{"formula": "cubic RuBaO3", "xc": "LAK", "cell volume [Å³]": 68.26, "number of atoms in the cell": 5, "volume per atom [Å³]": 13.65}
{"formula": "rhombohedral Zn9Ca2Sr", "sg": "#166", "xc": "r2SCAN", "cell volume (hexagonal axes) [Å³]": 678.8, "number of formula units Z": 3}
{"formula": "Hf2ZrTi3Sn3", "sg": "Amm2", "xc": "r2SCAN", "cell volume [Å³]": 370.1, "number of formula units Z": 2, "volume per atom [Å³]": 20.56}
{"formula": "tetragonal Ge3MoN3", "sg": "#129", "xc": "r2SCAN", "cell volume (14 atoms) [Å³]": 227.4}
{"formula": "orthorhombic InI", "sg": "#63", "xc": "r2SCAN+rVV10", "cell volume (8 atoms) [Å³]": 288.0}
{"formula": "monoclinic Sr2GeO4", "sg": "#11", "xc": "r2SCAN+D3(BJ)", "cell volume [Å³]": 216.5, "number of formula units Z": 2}
{"formula": "tetragonal Ni3PtIr3Fe", "sg": "#115", "xc": "PET-OMat-S (machine-learned potential)", "cell volume [Å³]": 103.7, "number of atoms in the cell": 8}
{"formula": "monoclinic SnOHF3", "sg": "#11", "xc": "r2SCAN+rVV10", "cell volume [Å³]": 143.3, "number of atoms in the cell": 12, "volume per atom [Å³]": 11.94}
{"formula": "orthorhombic NiTiGeSi", "sg": "#31", "xc": "r2SCAN", "cell volume [Å³]": 108.9, "number of atoms in the cell": 8}
{"formula": "monoclinic NbKSiO5", "sg": "#14", "xc": "r2SCAN", "cell volume (32 atoms) [Å³]": 419.5, "volume per atom [Å³]": 13.11}
{"formula": "rhombohedral TaAlPb2O6", "sg": "#148", "xc": "r2SCAN", "cell volume (hexagonal axes) [Å³]": 362.8, "number of atoms in the cell": 30}
{"formula": "rhombohedral AuCsH2", "sg": "#166", "xc": "PBEsol", "remark": "doubtful: it relaxed to a cell whose proportions differ from the given one's by over 8%", "cell volume (hexagonal axes, 12 atoms) [Å³]": 328.7}
{"formula": "tetragonal AgLaOS", "sg": "#129", "xc": "r2SCANh", "cell volume (8 atoms) [Å³]": 150.6}
{"formula": "Cd5Be3Se6Te2", "sg": "R3m", "xc": "r2SCAN", "cell volume (hexagonal axes, Z = 3) [Å³]": 1239}
{"formula": "monoclinic ScLa5As6", "sg": "#12", "xc": "r2SCAN", "cell volume (24 atoms) [Å³]": 678.0}
{"formula": "monoclinic AuPdO2", "sg": "#10", "xc": "LDA", "cell volume [Å³]": 52.95, "number of atoms in the cell": 4}